HSE06+SOC gives half-Heusler YNiBi an intrinsic Seebeck coefficient at room temperature with DOS scattering of 284 μV K⁻¹, an intrinsic Seebeck coefficient at 600 K with DOS scattering of 165 μV K⁻¹ and an intrinsic Seebeck coefficient at 900 K with DOS scattering of 121 μV K⁻¹.

HSE predicts that LiBi2MnO6 (R3) has a computed minimum direct energy gap of 1.35 eV and a computed SOC-corrected band gap of 1.29 eV.

r²SCAN+U+rVV10 predicts that TlCuVCl5 (C2/c) has a V spin moment magnitude (with SOC) of 1.89 μ_B and a total spin magnetization with SOC of 2.00 μB per formula unit.

r²SCAN+U+rVV10 predicts that Fe(N2H5)2(SO4)2 (P-1, no. 2) has a 45 component of the elastic stiffness tensor in Voigt notation of 1.7 GPa, a 46 component of the elastic stiffness tensor in Voigt notation of 4.0 GPa and a 56 component of the elastic stiffness tensor in Voigt notation of 3.7 GPa.

r²SCAN+rVV10 shifted to the HSE06 gap gives lithium bismuth oxide (LiBiO2) (Ibam, no. 72) a photon energy hν at the 1 per micron onset of direct absorption of 3.22 eV, a computed absorption onset energy minus bandgap of 0.10 eV, a photon energy hν at the 10 per micron onset of direct absorption of 3.52 eV, a direct absorption coefficient at 589 nm of 0.00 per μm and an ideal solar cell efficiency η (thickness L = 0.5 μm, direct absorption) of 2.7 %.

r²SCAN+U predicts that Na2Fe(CO3)(SO4) (P21/m) has a magnetic moment per atom of 0.00 μB/atom.

r²SCAN+U predicts that NaAc2MnO6 (P21/c) has a Mn–O nearest-neighbor distance of 1.89 Å, a Na–O nearest-neighbor distance of 2.22 Å and an Ac–O nearest-neighbor distance of 2.52 Å.

r²SCAN+rVV10 gives Ba8PN3I4 (R-3m, no. 166) an EFG Vzz (P) of 1.93 ×10²¹ V/m², a P-site field-gradient asymmetry parameter of 0.00, an EFG Vzz (N) of 0.79 ×10²¹ V/m², a N-site field-gradient asymmetry parameter of 0.64, an abs(CQ) for N of 0.388 MHz and a highest NQR transition frequency for N of 0.354 MHz.

r²SCAN+SOC predicts that AuScSnTe3 (P21/m) (remark: The undoped crystal's own electrons and holes change the coefficient by 10 μV/K or more up to 10¹⁹ per cm³ at 600 K and up to 10²⁰ at 900 K, and the second set's often at heavier doping and lower temperature too. Those values hang on the gap, and on giving electrons and holes the same relaxation time. r2SCAN usually makes a gap too narrow. HSE06 gives these bands a gap of 0.54 eV) has a S (undoped, 300 K) of 74 μV K⁻¹, a S (undoped, 600 K) of 62 μV K⁻¹ and a S (undoped, 900 K) of 50 μV K⁻¹.

r²SCAN predicts that intermetallic ScPd2Sn2 (Pmmn, no. 59) has a 11 component of the elastic stiffness tensor in Voigt notation of 168 GPa, a 12 component of the elastic stiffness tensor in Voigt notation of 70.1 GPa, a 13 component of the elastic stiffness tensor in Voigt notation of 91.1 GPa, a 22 component of the elastic stiffness tensor in Voigt notation of 170 GPa, a 23 component of the elastic stiffness tensor in Voigt notation of 74.4 GPa and a 33 component of the elastic stiffness tensor in Voigt notation of 156 GPa.

r²SCAN+rVV10 predicts that RbLiLa2Te4 (Cmcm) has a Li–Te nearest-neighbor distance of 2.74 Å, a La–Te nearest-neighbor distance of 3.19 Å and a Rb–Te nearest-neighbor distance of 3.62 Å.

r²SCAN+rVV10 gives the (110) surface plane of lanthanum bismuth selenide (La3BiSe6) (Cmc2_1, no. 36) (Se termination above La) a surface energy per unit area of 0.65 J/m².

BLYP predicts that Sn4Ge7Si (P3m1, no. 156) has a cell volume per atom of 29.7 A^3/atom.

r²SCAN+rVV10 predicts that indium telluride (In4Te3) (Pnnm, no. 58) (remark: without LO-TO splitting) has an ω_max(Γ) of 205 cm^-1.

r²SCAN and r²SCAN+rVV10 gives Se2O5 (P2_1/c, no. 14) a static dielectric constant ε0 of 9.6.

r²SCAN predicts that the (001) surface plane of vanadium selenide (V2Se) (P4/nmm, no. 129) has an E_ads(H) from r2SCAN of 0.76 eV.

r²SCAN predicts that intermetallic Mg3Rh2Pt (Cmmm, no. 65) has a free-carrier plasma frequency of 6.14 eV, a √⟨v_F²⟩ of 7.56 ×10⁵ m/s, a ρ0 × λ of 10.4 ×10⁻¹⁶ Ω m², a min. plasma freq. of 5.99 eV, a largest intraband plasma frequency of 6.36 eV and a resistivity–mean free path product along the best axis of 9.98 ×10⁻¹⁶ Ω m².

HSE gives scandium gallium silicide (Sc4Ga5Si3) (Cm, no. 8) a density of states N(E) averaged over approximately EF ± 0.4 eV of 0.412 states/eV per atom and a highest Γ-point phonon frequency of the simulation cell of 324.9 cm^-1.

r²SCAN+U shifted to the HSE06 gap gives La4Mn5Si4O22 (C2/m, no. 12) a static refractive index n(0) of 2.02, a high-frequency dielectric constant of 4.09, an index of refraction at 589 nm of 2.10, a Δn(λ → ∞) of 0.090, a birefringence value (Δn) at λ = 589 nm of 0.112 and a photon energy hν at the 1 per micron onset of direct absorption of 2.93 eV.

r²SCAN gives strontium rhodium germanide (Sr3Rh4Ge4) (I-43m, no. 217) a free-carrier plasma frequency of 2.31 eV, a √⟨v_F²⟩ of 3.07 ×10⁵ m/s and a ρ0 × λ of 31.7 ×10⁻¹⁶ Ω m².

r²SCAN+U+rVV10 gives thallium iron iodide (Tl3Fe2I8) (P1, no. 1) a Fe–I nearest-neighbor distance of 2.53 Å and a Tl–I nearest-neighbor distance of 3.30 Å.

r²SCAN gives intermetallic TcCo4Sn6 (I-42m, no. 121) a modulus of elasticity in shear of 57 GPa and an E of 146 GPa.

HSE predicts that lanthanum gallium germanide (LaGaGe) (P6/mmm, no. 191) has a computed band gap of 0.00 eV.

r²SCAN+rVV10 predicts that barium osmium chloride (BaOsCl6) (R-3m, no. 166) has an E_hull of 19 meV atom⁻¹, a cohesive energy of 3.88 eV/atom, a mass density of 4.45 g cm⁻³ and a formation energy with SOC of -1.532 eV/atom.